DFT results

Calculations on TaMo3 in Immm with r²SCAN yield a volume of the conventional unit cell (16 atoms) of 258.3 Å³.

With r2SCAN+rVV10, we obtain for SnSb2Te4 in C2/m, No. 12 a volume of the conventional unit cell (Z = 2) of 458.7 Å³.

With r2SCAN+rVV10, we obtain for Li2Mn2OS2 in I4/mmm a volume of the conventional unit cell of 209.2 Å³, a number of atoms in the cell of 14 and a volume per atom of 14.94 Å³.

With MACE-MPA-0 (machine-learned potential), we obtain for YTaO4 (yttrium tantalate) in P-4m2, No. 115 a volume of the conventional unit cell of 70.07 Å³ and a number of atoms in the cell of 6.

Calculations on CaMg2WO6 in P21/c, No. 14 with MACE-MPA-0 (machine-learned potential) yield a volume of the conventional unit cell of 240.0 Å³ and a number of atoms in the cell of 20.

With r²SCAN, we obtain for LaBi3Sn3Se3S9 in R3c, No. 161 a volume of the conventional unit cell (hexagonal axes, Z = 6) of 3031 Å³.

With LDA, we obtain for SrPbS2 in P4/mmm, No. 123 a volume of the conventional unit cell (4 atoms) of 102.7 Å³ and a volume per atom of 25.68 Å³.

With r²SCAN, we obtain for CaHfN2 in I-42d, No. 122 a volume of the conventional unit cell (Z = 4) of 262.5 Å³.